Computed values

| compound | symmetry | theory | result |
|---|---|---|---|
| Y₂SSe₂ | R-3m, No. 166 | PET-OMAD-S+D3(BJ) (machine-learned potential) | conventional cell volume (hexagonal axes, Z = 3) 368.4 Å³ |
| blue gold (AuIn₂) | - | r²SCAN | cell volume 283.0 Å³; number of atoms in the cell 12 |
| VAl₃₅As₁₈P₁₈ | Pm, No. 6 | r²SCANh | unit cell volume 1556 Å³; number of atoms in the cell 72; volume per atom 21.61 Å³ |
| PbSnSTe | P2₁/m, No. 11 | HSE | conventional cell volume (Z = 2) 237.5 Å³ |
| HfCr₂N | Amm2, No. 38 | PET-OMat-S (machine-learned potential) | cell volume (8 atoms) 107.1 Å³ |
| chalcostibite copper antimony disulfide | Pnma, No. 62 | optB86b-vdW | volume of the unit cell (Z = 4) 331.8 Å³ |
| W₂VSnS₈ | Imm2, No. 44 | rVV10 | cell volume V 471.7 Å³; number of atoms in the cell 24 |
| In₄SSe | C2/m, No. 12 | rVV10 | cell volume 344.2 Å³; number of formula units Z 2; volume per atom 28.69 Å³ |
| MgAs₂ | Pna2₁, No. 33 | HSE | unit-cell volume 322.1 Å³; number of atoms in the cell 12; volume per atom 26.84 Å³ |
| Nb5Mo4Ru | P4/mmm | r²SCAN | unit cell volume (Z = 1) 165.3 Å³ |
| HfNb₄N₃ | I4/mmm, No. 139 | GGA-PBEsol | unit cell volume (Z = 2) 202.4 Å³; volume per atom 12.65 Å³ |
| TaBS | R-3m, No. 166 | r²SCAN+rVV10 | unit cell volume (hexagonal axes) 251.8 Å³; number of formula units Z 6; volume per atom 13.99 Å³ |
| W3MoSe2S6 | P3m1 | r²SCAN+rVV10 | unit cell volume 224.5 Å³; number of atoms in the cell 12; volume per atom 18.71 Å³ |
| MgAl2O4 spinel | Fd-3m | DFT-LDA | unit-cell volume (56 atoms) 519.5 Å³; volume per atom 9.277 Å³ |
| Ba₆BiB₃S₁₂ | P2₁/c, No. 14 | GGA-PBEsol | unit cell volume 2162 Å³; number of atoms in the cell 88 |
| Sc4CSb2N | P-3m1 | r²SCAN | volume of the unit cell (Z = 1) 139.4 Å³ |